First-principles data

Formula; Symmetry; Theory; Result
AgInNpS4; Imma; r2SCAN; "unit cell volume (Z = 4) 679.0 Å³; volume per atom 24.25 Å³"
AuAgNi2In2; P-6m2; PBE; unit cell volume (6 atoms) 102.8 Å³